DFT results

Task: estimate the r²SCAN result for orthorhombic perovskite calcium hafnium sulfide.
Answer: shear modulus 44.8 GPa, Young's modulus 113 GPa, Poisson ratio 0.26, density 4.78 g/cm³, hydrostatic bulk modulus 77.0 GPa and universal anisotropy index 0.40

Task: estimate the r²SCAN result for Al₁₀MgO₁₆ [R3m].
Answer: shear modulus 113 GPa and Young's modulus 287 GPa

As measured, LaFeO3 (Pnma) has a Young's modulus of 213 GPa (ceramic).
Q: What does r2SCAN+U+rVV10 give for orthorhombic LaFeO3 [Pnma]?
A: The shear modulus is 86 GPa and the Young's modulus is 223 GPa.

Task: estimate the r²SCAN result for Sc₂MnSe₂S₂ [Cm].
Answer: shear modulus 34 GPa and Young's modulus 86 GPa